Calculated properties

HfTi3Fe2 in P4/mmm / r²SCAN / stiffness coefficient c11 206 GPa / stiffness coefficient c12 41.7 GPa / stiffness coefficient c13 72.3 GPa / stiffness coefficient c33 184 GPa / stiffness coefficient c44 54.8 GPa / stiffness coefficient c66 47.7 GPa